{"formula": "Rb₃SmSc₂Te₆", "sg": "C2/m, No. 12", "xc": "r2SCAN+rVV10", "remark": "4f levels left out", "theoretical minimum direct band gap [eV]": 1.82}
{"formula": "Zn₃SeS₂", "sg": "Cc, No. 9", "xc": "GW (G₀W₀@r2SCAN)", "theoretical minimum direct band gap [eV]": 3.31, "quasi-particle pole strength at the valence band top": 0.78, "Z(CBM)": 0.81, "theoretical band gap with SOC [eV]": 3.26, "theoretical minimum direct band gap with spin-orbit coupling [eV]": 3.26}
{"formula": "Co₂AlO₄", "sg": "Imma, No. 74", "xc": "HSE", "theoretical minimum direct band gap [eV]": 3.24}
{"formula": "NbSeCl3", "sg": "P2/c", "xc": "HSE", "theoretical minimum direct band gap [eV]": 1.94, "theoretical band gap with SOC [eV]": 1.81}